formula  symmetry  functional  longest distance from Al to its first shell of neighbours [Å]
In$_{2}$Al$_{2}$NP$_{3}$  Amm2, No. 38  r²SCAN  1.943